Calculated properties

| formula | symmetry | case | functional | computed smallest direct gap [eV] |
|---|---|---|---|---|
| YLuO2H2 | P-4m2 | on the lattice of LaYO2H2 | DD-RSH-CAM | 6.131 |